[GGA-PBEsol] Cu5Pt2Rh (I4/mmm): unit-cell volume = 202.5 Å³, number of formula units Z = 2, volume per atom = 12.66 Å³
[GGA-PBE] SrTiO3 (STO) (Amm2): unit-cell volume = 123.3 Å³, number of atoms in the cell = 10, volume per atom = 12.33 Å³
[GGA-PBE] AlGa3N3Sb (P3m1): unit-cell volume (8 atoms) = 123.9 Å³
[r²SCAN] CeGe2Pt (Immm): unit-cell volume = 650.2 Å³, number of formula units Z = 8
[r²SCAN+rVV10] Cu3NiTe4 (I-42m): unit-cell volume (16 atoms) = 384.5 Å³, volume per atom = 24.03 Å³
[SOGGA] HfK2Se4Sn (P2/m): unit-cell volume (Z = 1) = 216.1 Å³, volume per atom = 27.01 Å³
[r²SCAN] AsNaRu (P4/nmm): unit-cell volume (Z = 2) = 114.2 Å³
[r²SCAN+SOC] Ba2HgNPt (P4/mmm): unit-cell volume (Z = 1) = 132.2 Å³, volume per atom = 26.44 Å³
[r²SCAN+rVV10] Na2Se3Sn (Imm2): unit-cell volume (12 atoms) = 375.0 Å³
[GGA-PBE] w-indium nitride: unit-cell volume (Z = 2) = 64.37 Å³
[GGA-PBEsol] InPTi2 (P6_3/mmc): unit-cell volume (Z = 2) = 141.0 Å³
[GGA-PBEsol] Na3FeO4 (I4/mmm) (remark: not the ground state): unit-cell volume (16 atoms) = 208.1 Å³, volume per atom = 13.01 Å³
[HSE] Ag2Au2SbSn (P4mm): unit-cell volume (Z = 1) = 123.5 Å³
[r²SCAN] Ca3GaZn2 (P4/mmm): unit-cell volume (6 atoms) = 146.2 Å³
[r²SCAN] TiZr (P-6m2): unit-cell volume = 123.2 Å³, number of atoms in the cell = 6
[Stillinger-Weber (force field)] Cd3SSeTe (C222_1): unit-cell volume (24 atoms) = 687.3 Å³, volume per atom = 28.64 Å³
[r²SCAN+rVV10] BaCdOPo (P6_3mc): unit-cell volume = 232.2 Å³, number of atoms in the cell = 8, volume per atom = 29.02 Å³
[HSE] AlCa3Ga2La3Si3 (C2): unit-cell volume = 631.6 Å³, number of formula units Z = 2
[r²SCAN] As3CrCs3Mn2 (Cmme): unit-cell volume (Z = 4) = 1064 Å³
[r²SCAN] Co2ScSi4 (Pnma): unit-cell volume (Z = 4) = 362.6 Å³, volume per atom = 12.95 Å³
[PET-OMat-S+D3(BJ) (machine-learned potential)] AlGaInN3 (Cm): unit-cell volume = 298.8 Å³, number of formula units Z = 4, volume per atom = 12.45 Å³
[r²SCAN] AsBeEuF (R-3m): unit-cell volume (hexagonal axes, Z = 6) = 423.8 Å³
[HSE06+D3] Pt2S2Se4Sn (Cm): unit-cell volume = 398.9 Å³, number of atoms in the cell = 18
[GGA-PBEsol] CdI4Ti2 (C2/m): unit-cell volume = 451.6 Å³, number of atoms in the cell = 14
[r²SCAN] BeCs2CuF6 (Pc): unit-cell volume = 376.2 Å³, number of formula units Z = 2
[r²SCAN+rVV10] AlCdLiP2 (P-4m2): unit-cell volume = 95.20 Å³, number of formula units Z = 1
[r²SCAN] AcIr3B2 (P6/mmm): unit-cell volume = 86.34 Å³, number of formula units Z = 1
[PET-OMat-S (machine-learned potential)] ZrMoCN (R3m): unit-cell volume (hexagonal axes, Z = 3) = 136.1 Å³
[r²SCAN] CoRh6Pt5 (Immm): unit-cell volume = 342.0 Å³, number of atoms in the cell = 24
[r²SCAN+U] MgNiO6Y2 (P2_1/m): unit-cell volume = 214.8 Å³, number of atoms in the cell = 20, volume per atom = 10.74 Å³
[r²SCAN] CuNi2Zn3 (P4/mmm): unit-cell volume = 71.22 Å³, number of atoms in the cell = 6
[r²SCAN+rVV10] As2Cu3Rb3 (R-3m): unit-cell volume (hexagonal axes) = 632.2 Å³, number of atoms in the cell = 24, volume per atom = 26.34 Å³